DFT results

We ran optB88-vdW on YZrSb in #129 and found that its conventional cell volume is 153.8 Å³ and its number of atoms in the cell is 6. When YAuO2 in #13 is calculated with r2SCAN, the volume of the unit cell is 127.4 Å³ and the number of atoms in the cell is 8. When ZnS2O7 in #2 is calculated with PBE, the volume of the unit cell is 284.8 Å³, the number of atoms in the cell is 20 and the volume per atom is 14.24 Å³. When Ti2V3Si4 in #14 is calculated with r2SCAN, the unit cell volume is 246.6 Å³ and the number of atoms in the cell is 18. We ran PBEsol on CsTlP2S6 in #44 and found that its unit cell volume is 535.2 Å³, its number of atoms in the cell is 20 and its volume per atom is 26.76 Å³. When TaW2N3 in #155 is calculated with PET-OMat-S (machine-learned potential), the cell volume (hexagonal axes) is 190.6 Å³ and the number of atoms in the cell is 18. We ran PBEsol on Li4MnNiGe2S8 in #38 and found that its unit-cell volume is 617.4 Å³, its number of formula units Z is 2 and its volume per atom is 19.30 Å³. We ran BEEF-vdW on ordered TiNbSe0.5S0.5 in #74 and found that its unit-cell volume (24 atoms) is 448.0 Å³ and its volume per atom is 18.67 Å³.